trigonal Mg2ZnO3 [P-3m1, trigonal] by r2SCAN -> cell volume 133.0 Å³, number of atoms in the cell 12